Simulation summary

When Ce4AmN5 (I4/mmm) is calculated with r²SCAN, the worst-axis ρ_0λ is 34.0 ×10⁻¹⁶ Ω m² and the transport spin polarisation is -38 %.

We ran r²SCAN on Ga3PdBa3 (Cmcm) and found that its worst-axis ρ_0λ is 36.8 ×10⁻¹⁶ Ω m².